Computed values

With r2SCAN+rVV10, we obtain for monoclinic Na₃Sc₂SbTe₆ (C2/m) an effective mass of holes at 5° to the a-axis of 0.52 m0, a hole effective mass along b of 0.75 m0 and a m_h at 5° to the (001) plane normal of 4.8 m0.
Calculations on tetragonal Sr₄Al₆CrO₁₆ (I4̄m2) with r²SCAN yield a hole effective mass in the ab plane of 2.0 m0 and a m*_h,∥c of 1.9 m0.
With r²SCAN, we obtain for rhombohedral Tl₂MgSnO₆ (R3) a hole effective mass in the ab plane of 2.7 m0 and a m*_h,∥c of 5.0 m0.
With r2SCAN+rVV10, we obtain for CsLiTlCl3 (P21/m) a hole effective mass along b of 4.7 m0, a hole eff. mass (15° from [101]) of 5.3 m0 and a hole eff. mass (17° from [101̄]) of 27 m0.